DFT results

formula	space group	theory	result
rhombohedral MgCN₂	R-3m, #166	PBEsol	cell volume (hexagonal axes, 12 atoms) 130.3 Å³
monoclinic CdInF₅	C2/c, #15	r2SCAN	volume of the conventional unit cell (28 atoms) 439.6 Å³